DFT results

monoclinic Zr₂AlGe (10-1) [P2₁/m] by r²SCAN (remark: on (10−1), next to Al and Zr) → energy of H2's fragments side by side in r2SCAN -0.64 eV